O2 Te1 in No. 46 / DFT (r2SCAN) (remark: signs depend on the cell's orientation) / optical-phonon contribution to the Pockels tensor element r51: 3.08 pm/V / optical-phonon contribution to the Pockels tensor element r33: 2.15 pm/V / optical-phonon contribution to the Pockels tensor element r23: -1.27 pm/V / optical-phonon contribution to the Pockels tensor element r13: -0.30 pm/V / optical-phonon contribution to the Pockels tensor element r42: -0.23 pm/V
K₂CaZr(C₂O₄)₄·8H₂O in No. 82 / r2SCAN+rVV10 / CBM effective mass: 14.00 mₑ
C₁₀H₁₆Br₂N₂O₂S in No. 2 / r2SCAN+rVV10 / energy above the convex hull: 224 meV per atom / energy of cohesion: 4.34 eV per atom / density: 1.99 g/cm³
Co2 Sn3 Te3 in No. 148 / DFT (r2SCAN) / energy above the convex hull: 0.0 meV per atom / energy of cohesion: 3.47 eV per atom / density: 7.46 g/cm³ / formation energy with SOC: -0.205 eV per atom; vs experimental value: CoSn1.5Te1.5 (alloy, trigonal, R-3): density = 7.5 g/cm³ (calculated from X-ray cell)
Ba2 Pt1 in No. 164 / r2SCAN+rVV10 / elastic tensor component C11: 37.3 GPa / elastic tensor component C12: 12.1 GPa / elastic tensor component C13: 8.0 GPa / elastic tensor component C33: 20.3 GPa / elastic tensor component C44: 2.8 GPa / elastic tensor component C14: -2.5 GPa
Fe2 Pt8 Ru1 in No. 12 / r2SCAN+SOC / magnetic anisotropy constant K: 0.54 MJ/m³ / dimensionless magnetic hardness (κ): 1.00 / upper bound on (BH)_max: 135 kJ/m³ / magnetization due to electron spin: 0.82 T
Hf1 Mg2 Sc2 in No. 139 / DFT (r2SCAN) / reflectance (λ = 450 nm): 49 % / reflectance (λ = 550 nm): 64 % / reflectance (λ = 633 nm): 62 % / reflectance (λ = 650 nm): 62 %
As2 K4 Mn1 S8 in No. 13 / r2SCAN+rVV10 / magnetic moment: 0.00 Bohr magnetons per atom
AgMnSe2 in P-3m1, (11-20) surface, 7.5 Å film / DFT-PBEsol / density of states within about 0.2 eV of the Fermi energy: 0.581 states/eV per atom / spin polarization around the Fermi energy: 79.07 % / maximum atom-resolved spin moment: 3.730 μ_B
chalcopyrite ZnGeAs2 in I-42d / DFT (r2SCAN) / principal EFG component V_zz at the Zn site: 0.64 ×10²¹ V/m² / Zn-site field-gradient asymmetry parameter: 0.00 / Zn quadrupolar coupling constant C_Q (absolute value): 1.87 MHz / max. NQR freq. (Zn): 0.562 MHz / principal EFG component V_zz at the Ge site: 0.19 ×10²¹ V/m² / Ge-site field-gradient asymmetry parameter: 0.00
Au1 Ga3 Sc4 in No. 123, (102) face / r2SCAN+rVV10 / γ_surf: 1.51 J m-2
Cs2 Ni1 Rh2 S4 in No. 69 / DFT-PBEsol / magnetic moment: 0.06 Bohr magnetons per atom